Simulation summary

HfTiMo2N4 [P2/m] / GGA-PBEsol / cell volume (8 atoms): 81.34 Å³
GaAl5N5P [P3m1] / GGA-PBEsol / cell volume (Z = 1): 141.5 Å³
MoPt₂Se₃Te₃ [#156] / rev-vdW-DF2 / cell volume: 208.4 Å³ / number of formula units Z: 1 / volume per atom: 23.16 Å³
CaZnIn intermetallic [#12] / N12 / cell volume: 278.6 Å³ / number of atoms in the cell: 12
lead zirconium titanium oxide (Pb₂ZrTiO₆) [#160] / MACE-MPA-0 (machine-learned potential) / cell volume (hexagonal axes, 30 atoms): 421.6 Å³
CuGeSSe [#6] / LDA / cell volume (Z = 2): 147.0 Å³ / volume per atom: 18.38 Å³
CaTiCu2 [P4/mmm] / LDA / cell volume (Z = 1): 65.51 Å³
zirconium titanium oxide (ZrTi₅O₈) [#65] / GGA-PBEsol / cell volume (28 atoms): 284.1 Å³
indium sulfide (InS) [#225] / PET-MAD-S 1.6 (machine-learned potential) / cell volume (8 atoms): 179.1 Å³
nickel palladium selenide (NiPdSe₂) [#58] / r²SCAN / cell volume: 136.8 Å³ / number of atoms in the cell: 8
Cu₃Cd₂Zn intermetallic [#166] / r²SCAN+rVV10 / cell volume (hexagonal axes): 260.1 Å³ / number of formula units Z: 3 / volume per atom: 14.45 Å³
zinc-blende ZnSe [F-43m] / r²SCAN / cell volume (Z = 4): 181.8 Å³
BaNi₂Zn₃ intermetallic [#63] / r²SCAN / cell volume: 426.0 Å³ / number of formula units Z: 4
Ca₄BiSe₂Cl [#139] / HSE / cell volume: 452.9 Å³ / number of formula units Z: 2 / volume per atom: 28.31 Å³
LiGa₂PS₂ [#36] / r²SCANh / cell volume (Z = 4): 481.7 Å³
NaSrCa₂Nb₄O₁₂ [#6] / r²SCAN / cell volume (20 atoms): 247.0 Å³